compound; symmetry; functional; result
Li7O2; P-3m1; r2SCAN; "volume of the unit cell 902.9 Å³; number of atoms in the cell 72"
Cs2HgPdCl6; Fm-3m; r2SCAN; "volume of the conventional unit cell 1112 Å³; number of atoms in the cell 40"